r²SCAN run on minium (trilead tetraoxide) finished: Fröhlich α (electrons) = 1.53, stabilisation energy of the electron polaron = 65 meV, electron polaron mass = 0.53 m_0, Fröhlich coupling constant α for holes = 2.92, polaronic binding energy of a hole = 126 meV, polaron-renormalised hole mass = 2.5 m_0
r²SCAN run on orthorhombic calcium tetraborate (Pmn2₁, No. 31) finished: Fröhlich α (electrons) = 5.18, stabilisation energy of the electron polaron = 430 meV, Fröhlich coupling constant α for holes = 7.54, mean longitudinal optical phonon energy = 77 meV
r²SCAN+rVV10 and r²SCAN run on monoclinic KNdSiS₄ (P2₁, No. 4) finished: Fröhlich α (electrons) = 3.27, stabilisation energy of the electron polaron = 97 meV, electron polaron mass = 3.3 m_0, mean longitudinal optical phonon energy = 28 meV
r²SCAN run on Sr2InNbO6 (P21/c) finished: Fröhlich α (electrons) = 2.99, stabilisation energy of the electron polaron = 217 meV, electron polaron mass = 2.3 m_0, mean longitudinal optical phonon energy = 69 meV
r²SCAN run on LaP2 (Cc) finished: Fröhlich α (electrons) = 0.520, stabilisation energy of the electron polaron = 15 meV, electron polaron mass = 0.68 m_0, Fröhlich coupling constant α for holes = 0.555, polaronic binding energy of a hole = 16 meV, polaron-renormalised hole mass = 0.80 m_0
r²SCAN run on trigonal AgSbTeO₆ (P-31c, No. 163) finished: Fröhlich α (electrons) = 1.42, stabilisation energy of the electron polaron = 69 meV, electron polaron mass = 0.44 m_0
r²SCAN run on Sr6CdSn(BO3)6 (R-3) finished: Fröhlich α (electrons) = 3.08, stabilisation energy of the electron polaron = 163 meV, electron polaron mass = 1.1 m_0, Fröhlich coupling constant α for holes = 10.7, mean longitudinal optical phonon energy = 51 meV
r²SCAN+rVV10 and r²SCAN run on C12H16K2N12O16Zn (C2/m) finished: Fröhlich α (electrons) = 6.30, mean longitudinal optical phonon energy = 52 meV
r²SCAN+rVV10 and r²SCAN run on orthorhombic K₃NbSe₄ (Pnma, No. 62) finished: Fröhlich α (electrons) = 5.91, Fröhlich coupling constant α for holes = 4.20, polaronic binding energy of a hole = 73 meV, polaron-renormalised hole mass = 4.5 m_0, mean longitudinal optical phonon energy = 16 meV
r²SCAN run on rhombohedral BaSn₄(PO₄)₆ (R-3, No. 148) finished: Fröhlich α (electrons) = 2.67, stabilisation energy of the electron polaron = 165 meV, electron polaron mass = 0.94 m_0, mean longitudinal optical phonon energy = 60 meV
r²SCAN+rVV10 and r²SCAN run on orthorhombic SrLaCuSe₂S (Cmcm, No. 63) finished: Fröhlich α (electrons) = 1.59, stabilisation energy of the electron polaron = 41 meV, electron polaron mass = 0.91 m_0, Fröhlich coupling constant α for holes = 1.92, polaronic binding energy of a hole = 50 meV, polaron-renormalised hole mass = 1.6 m_0
r²SCAN run on monoclinic CsTi₃O(PO₄)(P₂O₇)₂ (Cm, No. 8) finished: Fröhlich α (electrons) = 11.5, Fröhlich coupling constant α for holes = 8.30, mean longitudinal optical phonon energy = 74 meV
r²SCAN run on ReO3-type CaHfF₆ finished: Fröhlich α (electrons) = 4.70, stabilisation energy of the electron polaron = 254 meV, electron polaron mass = 2.3 m_0, Fröhlich coupling constant α for holes = 15.0, mean longitudinal optical phonon energy = 50 meV
r²SCAN run on monoclinic lithium metaborate finished: Fröhlich α (electrons) = 1.93, stabilisation energy of the electron polaron = 206 meV, electron polaron mass = 0.93 m_0, Fröhlich coupling constant α for holes = 4.45, polaronic binding energy of a hole = 472 meV, mean longitudinal optical phonon energy = 103 meV
r²SCAN+rVV10 and r²SCAN run on rhombohedral AgScTe₂ (R3m, No. 160) finished: Fröhlich α (electrons) = 0.655, stabilisation energy of the electron polaron = 17 meV, electron polaron mass = 0.65 m_0, Fröhlich coupling constant α for holes = 0.445, polaronic binding energy of a hole = 12 meV, polaron-renormalised hole mass = 0.35 m_0
r²SCAN run on tetragonal Y₂GeWO₈ (I-4, No. 82) finished: Fröhlich α (electrons) = 5.42, stabilisation energy of the electron polaron = 346 meV, mean longitudinal optical phonon energy = 60 meV